DFT results

MoWTe₃Se [P6̄m2, #187], temperature: 300 K by r2SCAN+rVV10 → force from third-order IFCs as % of that from second-order IFCs at classical thermal displacements 13, percentage contribution of four-phonon processes to the scattering of heat-carrying phonons 3, off-diagonal contribution to lattice thermal conductivity in percent 0.00
Ba₄SbPO [I4mm, #107], p-type transport by HSE06 with spin–orbit coupling → maximum power factor per unit relaxation time (PF/τ) for Seebeck magnitudes ≥ 100 μV/K at 600 K 8.4 ×10¹⁰ W/(m K² s), maximum power factor per unit relaxation time (PF/τ) for Seebeck magnitudes ≥ 100 μV/K at 900 K 18 ×10¹⁰ W/(m K² s)
VZrO₄ [P2/c, #13] by r2SCAN+U → average phonon frequency of the Zr atoms 213 cm-1, average phonon frequency of the V atoms 324 cm-1, average phonon frequency of the O atoms 461 cm-1
Au2In2SnBi [R3m], (11-20) surface, 6.9 Å film by PET-OMat-S (machine-learned potential) → surface energy σ 0.43 J/m2
Nb₂LiCl₆ [C2/m, #12] by r2SCAN+rVV10 → Li–Cl nearest-neighbor distance 2.44 angstrom, Nb–Cl nearest-neighbor distance 2.48 angstrom
BiTlO₂ [C2/c, #15] by r2SCAN+rVV10 → shear modulus 14.7 GPa, Young's modulus 37.2 GPa, Poisson's coefficient ν 0.27, density 9.05 g/cc, bulk modulus of elasticity 20.9 GPa, universal anisotropy factor A_U 5.2
AlCuSrS₃ [P2₁/m, #11] by r2SCAN shifted to the HSE06 gap → computed excess of the optical onset over the energy gap 0.17 eV, energy at which direct absorption first reaches 10 per micrometre 3.78 eV, absorption coefficient at 589 nm from direct transitions 0.00 per μm, ideal solar cell efficiency for a 0.5 μm thick absorber with direct absorption only 11.4 %
Fe8Co [I4/mmm] by r2SCAN meta-GGA → reflectivity at 450 nm 51 %, reflectivity at 550 nm 53 %, reflectivity at 633 nm 54 %, reflectivity at 650 nm 54 %